formula & space group & functional & result \\
\hline
AuFe$_{2}$Pd & P4/mmm, #123 & r²SCAN & site moments (Fe) 3.23 μB; site moments (Pd) 0.30 μB; site moments (Au) 0.14 μB \\
Rb6ZnCoO5 & Cm & r²SCAN+U & site moments (Co) 2.36 μB \\
Ga$_{2}$Ni$_{9}$V & P4/mmm, #123 & r²SCAN & site moments (V) -0.14 μB \\
FeNiRhTa & Pmmm, #47 & r²SCAN & site moments (Ta) -0.39 μB; site moments (Fe) 2.39 μB; site moments (Ni) 0.11 μB; site moments (Rh) 0.14 μB \\